Computed values

Compound  Space group  Functional  Result
LiTi3O6  C2/m, #12  r2SCAN  cell volume (40 atoms) 417.6 Å³
IrRuO4  P21/c, #14  MACE-MPA-0 (machine-learned potential)  conventional cell volume (12 atoms) 121.3 Å³; volume per atom 10.11 Å³